{"formula": "Na4Ce3PaTe8", "sg": "R-3m", "xc": "r²SCAN+rVV10", "nearest neighbours (Pa–Te) [Å]": 3.16, "nearest neighbours (Ce–Te) [Å]": 3.20, "nearest neighbours (Na–Te) [Å]": 3.23}
{"formula": "SrZnOTe", "sg": "No. 36", "xc": "HSE06 hybrid DFT", "volume [Å³/atom]": 23.9}